Computed values

| Formula | Symmetry | Theory | Visible light transmittance of a 10 nm film [%] | Spectral width of the hyperbolic regime [eV] | Absorptive part ε2 of the interband dielectric function averaged from 800 to 2500 nm |
|---|---|---|---|---|---|
| Hf3TiN4 | R-3m | r2SCAN meta-GGA | 61 | 0.00 | 20 |
| Sc5SeS4 | R-3m | r2SCAN meta-GGA | 74 | 0.00 | 17 |
| BiMg2O4 | C2/m | r2SCAN meta-GGA | 88 | 1.01 | 0.00 |
| Mg2Zn2In | P4/mbm | r2SCAN meta-GGA | 20 | 0.00 | 50 |
| Ba4RhAg2 | C2/m | r2SCAN meta-GGA | 35 | 0.00 | 22 |